Calculated properties

Task: estimate the TASK result for CaMgMnGa2 in P4/mmm (remark: another spin order may be lower).
Answer: total magnetic moment 2.14 μB/formula unit

Q: What does r²SCAN+rVV10 give for dilead trioxide (Pb2O3) in Pmn21?
A: The magnetic moment is 0.00 μB/formula unit.

Q: What does r2SCAN meta-GGA give for Sr5C2Te in Cm?
A: The total spin moment is 0.59 μB/formula unit.

Task: estimate the r²SCAN+U result for BiCrTaO6 in Cmm2.
Answer: magnetic moment 0.00 μB per formula unit